Calculated properties

LiAg2Zn (space group Fm-3m), spin-orbit: if heavy | phonons alone in r²SCAN, at 300 K | phonon-limited electrical resistivity at room temperature (r2SCAN, including any spin-orbit correction) 5.59 μΩ cm | electron mean free path λ at room temperature (r2SCAN, with any SOC correction) 15.3 nm
Sc₃GaO (space group Pm3̄m), spin-orbit: if heavy | phonons alone in r²SCAN, at 300 K | phonon-limited electrical resistivity at room temperature (r2SCAN, including any spin-orbit correction) 32.49 μΩ cm | electron mean free path λ at room temperature (r2SCAN, with any SOC correction) 4.6 nm